According to GGA-PBE, cubic Sc3YN (space group Pm-3m) has a unit cell volume of 100.3 Å³, a number of formula units Z of 1 and a volume per atom of 20.05 Å³.
At the r2SCANh level, trigonal CrNbVO6 (space group P312) shows a unit cell volume of 91.71 Å³, a number of formula units Z of 1 and a volume per atom of 10.19 Å³.
According to r²SCAN, monoclinic La4Ga2Si5 (space group P2/m) has a unit cell volume of 258.4 Å³, a number of formula units Z of 1 and a volume per atom of 23.49 Å³.
At the rVV10 level, monoclinic Mo2PtS6 (space group C2/m) shows a unit cell volume of 343.8 Å³ and a number of atoms in the cell of 18.
At the r2SCAN+D3(BJ) level, WHf2S4Se2 (space group P3m1) shows a unit cell volume of 198.7 Å³ and a number of atoms in the cell of 9.
At the GGA-PBE level, orthorhombic TmAu3 (space group Pmmn) shows a unit cell volume (8 atoms) of 157.3 Å³ and a volume per atom of 19.66 Å³.
At the GGA-PBEsol level, NaAgO (space group F-43m) shows a unit cell volume of 176.3 Å³ and a number of atoms in the cell of 12.
At the r²SCAN level, RuRhPtAl3 (space group Amm2) shows a unit cell volume (12 atoms) of 161.9 Å³.
At the PET-OMat-S (machine-learned potential) level, Co2Cu5Ni5 (space group C2/m) shows a unit cell volume (Z = 2) of 268.2 Å³.
At the GGA-PBEsol level, tetragonal TiSi2C3 (space group I-4m2) shows a unit cell volume (12 atoms) of 134.3 Å³.
At the r2SCAN+rVV10 level, orthorhombic TlCa2BiTe4 (space group Cmmm) shows a unit cell volume of 533.4 Å³ and a number of atoms in the cell of 16.
At the r²SCAN level, HfNbGe (space group I4/mmm) shows a unit cell volume (Z = 4) of 218.8 Å³.
According to GGA-PBEsol, tetragonal WZrO4 (space group P4/mmm) has a unit cell volume (Z = 1) of 61.69 Å³ and a volume per atom of 10.28 Å³.
At the r²SCAN level, 6H-Ba3GdRu2O9 shows a unit cell volume of 444.9 Å³ and a number of atoms in the cell of 30.
According to DFT-LDA, triclinic Zn4Si3GeN8 (space group P1) has a unit cell volume of 164.7 Å³ and a number of formula units Z of 1.
According to GGA-PBEsol, triclinic Sb4In2SeS7Cl2 (space group P1) has a unit cell volume of 354.8 Å³ and a number of formula units Z of 1.